Simulation summary

La5AuSe4 (011) (space group Immm), terminated by Au over La
functional: r²SCAN+rVV10
work function φ: 2.9 eV